First-principles data

Au<sub>3</sub>Mo [Pmmn, No. 59] / PBEsol / longitudinal speed of sound in a polycrystal: 4.038 km/s / transverse speed of sound in a polycrystal: 1.864 km/s / elastic Debye temperature: 245.3 K
Zn<sub>2</sub>PdBa<sub>8</sub> [C2/m, No. 12] / r²SCAN+rVV10 / volume: 50.6 Å³ per atom
Be<sub>2</sub>MgS<sub>3</sub> [Cc, No. 9], Ho-for-Mg substitution (Ho<sub>Mg</sub>) / HSE06 (remark: further charges may be stable; 4f levels left out) / transition level above valence band (+1/0): 3.64 eV / transition level below conduction band (+1/0): 0.47 eV / transition level above valence band (0/-1): 4.02 eV / transition level below conduction band (0/-1): 0.09 eV
K3Cd2SbO6 [C2/m], K on Cd's site / r²SCAN with HSE06 band edges (remark: further charges may be stable) / transition level above valence band (0/-1): 0.91 eV / transition level below conduction band (0/-1): 2.42 eV
IrLaSi [P2<sub>1</sub>3, No. 198], dilute limit of Sb doping / r2SCAN (remark: it replaces Si; with a chemical potential of -1.7 eV for the replaced atom) / heat of solution from its element: -1.20 eV
C<sub>10</sub>H<sub>11</sub>Br<sub>2</sub>CuNO<sub>5</sub>S [P-1, No. 2] / r²SCAN+rVV10 / mean Bader charge (N): -1.26 e / mean Bader charge (H): 0.13 e / mean Bader charge (Cu): 1.22 e / mean Bader charge (C): 0.20 e / mean Bader charge (O): -1.31 e / mean Bader charge (S): 3.32 e
ScCu<sub>6</sub>O<sub>8</sub> [Fm-3m, No. 225] / r2SCAN / field gradient Vzz (Cu): 0.80 ×10²¹ V/m² / field gradient's asymmetry (Cu): 0.32 / quadrupole coupling size (Cu): 4.23 MHz / highest NQR line (Cu): 2.15 MHz / field gradient Vzz (Sc): -0.56 ×10²¹ V/m² / field gradient's asymmetry (Sc): 0.01
MnAlBSnO6 [R3] / HSE06 / net moment: 0.50 μB per atom
Zr7Ag [Fm-3m] / r2SCAN / reflectance (450 nm): 53 % / reflectance (550 nm): 55 % / reflectance (633 nm): 67 % / reflectance (650 nm): 69 %
PtCuLa<sub>4</sub>Ra<sub>2</sub>O<sub>10</sub> [Cmmm, No. 65] / r²SCAN+U / energy above hull: 0.0 meV/atom / density: 8.32 g/cm³ / formation energy with spin-orbit coupling: -2.939 eV/atom
Cu<sub>2</sub>DyTbO<sub>4</sub> [P-3m1, No. 164] / r2SCAN / nearest neighbours (Cu–O): 1.81 Å / nearest neighbours (Dy–O): 2.29 Å / nearest neighbours (Tb–O): 2.29 Å
Rh3PtGe4 [Pm] / r2SCAN / calculated band gap: 0.00 eV
CuSr<sub>2</sub>Ge<sub>2</sub>O<sub>7</sub> [P-42<sub>1</sub>m, No. 113] / r2SCAN / energy of formation: -2.18 eV per atom
Pnma MoGe2(001) on Pnma BaCO3(001) / r²SCAN+rVV10 / shortest distance across: 2.17 Å / interface dipole: 3.44 eV
Ag<sub>3</sub>Te<sub>2</sub> [P-42<sub>1</sub>m, No. 113] / r²SCAN+rVV10 (remark: metallic, and in good metals electrons carry most of the heat) / bulk over shear modulus: 5.22 / longitudinal sound speed: 2.88 km/s / transverse sound speed: 1.13 km/s / mean sound speed: 1.28 km/s / Debye temperature: 129 K / minimum lattice thermal conductivity: 0.33 W/(m K)
Nb2CAs MAX phase [P63/mmc] / vdW-DF2 / energy of formation: -0.47 eV per atom
Pt<sub>9</sub>Pd<sub>2</sub>V [P4/mmm, No. 123] / r2SCAN / plasma frequency: 4.61 eV / rms Fermi velocity: 3.06 ×10⁵ m/s / resistivity times mean free path: 7.90 ×10⁻¹⁶ Ω m² / lowest plasma frequency: 3.67 eV / highest plasma frequency: 5.02 eV / resistivity times mean free path along best axis: 6.89 ×10⁻¹⁶ Ω m²
Eu4N2HBr [R-3m] / r2SCAN / states at the Fermi level: 0.71 per eV per atom
Ga<sub>6</sub>Sr<sub>5</sub>O<sub>14</sub> [P2<sub>1</sub>/c, No. 14], Ga on the Sr site (Ga<sub>Sr</sub>), site 4e at 0.16 0.09 0.47 / r²SCAN with HSE06 band edges / zero phonon line (hole capture at charge 0): 2.96 eV / relaxation energy (hole capture at charge 0): 1.45 eV / mean phonon energy (hole capture at charge 0): 47 meV / emission width at 300 K (hole capture at charge 0): 0.72 eV
Ga<sub>4</sub>PtRhSr<sub>2</sub> [Amm2, No. 38] / r2SCAN / states at the Fermi level per eV per atom of its element (Sr 4d): 0.38 / states at the Fermi level per eV per atom of its element (Rh 4d): 0.48 / states at the Fermi level per eV per atom of its element (Pt 5d): 0.22 / states at the Fermi level per eV per atom of its element (Ga 4s): 0.052 / states at the Fermi level per eV per atom of its element (Ga 4p): 0.43
Sb<sub>3</sub>SeS<sub>3</sub> [P-1, No. 2] / r²SCAN + SOC (remark: The undoped crystal's own electrons and holes change the coefficient by 10 μV/K or more up to 10²¹ per cm³ at 300 K, up to 10²¹ at 600 K and up to 10²¹ at 900 K, and the second set's often at heavier doping and lower temperature too. Those values, of which some even have their sign reversed, hang on the overlap, and on giving electrons and holes the same relaxation time. r2SCAN can close a real gap. HSE06 gives these bands no gap) / undoped conductivity over relaxation time (best conducting, 300 K): 340 ×10¹⁸ per Ω m s / undoped conductivity over relaxation time (best conducting, 600 K): 340 ×10¹⁸ per Ω m s / undoped conductivity over relaxation time (best conducting, 900 K): 340 ×10¹⁸ per Ω m s / undoped conductivity over relaxation time (second, 300 K): 24 ×10¹⁸ per Ω m s / undoped conductivity over relaxation time (second, 600 K): 23 ×10¹⁸ per Ω m s / undoped conductivity over relaxation time (second, 900 K): 23 ×10¹⁸ per Ω m s
amorphous In<sub>2</sub>O<sub>3</sub>–SnO<sub>2</sub>–Al<sub>2</sub>O<sub>3</sub> (30.1 mol% In<sub>2</sub>O<sub>3</sub>, 52.9 mol% SnO<sub>2</sub>, 16.9 mol% Al<sub>2</sub>O<sub>3</sub>) / r²SCAN+rVV10 (remark: a learned potential made the glass; this method failed its lab check; its conductivities tend to be low) / Allen-Feldman thermal conductivity (100 K): 0.419 W/(m K) / Allen-Feldman thermal conductivity (150 K): 0.563 W/(m K) / Allen-Feldman thermal conductivity (200 K): 0.666 W/(m K) / Allen-Feldman thermal conductivity (250 K): 0.738 W/(m K) / Allen-Feldman thermal conductivity (400 K): 0.854 W/(m K) / Allen-Feldman thermal conductivity (500 K): 0.889 W/(m K)
Ir<sub>5</sub>CrSc<sub>6</sub> [Immm, No. 71], at 3 GPa / r2SCAN / lattice constant a: 4.537 Å / lattice constant b: 6.455 Å / lattice constant c: 13.64 Å / density: 10.66 g/cm³ / mean distance to the nearest neighbour: 2.769 Å / shortest distance from Ir to its first shell of neighbours: 2.758 Å
RuMo2S4 [P-1] / r2SCAN / bulk modulus: 54 GPa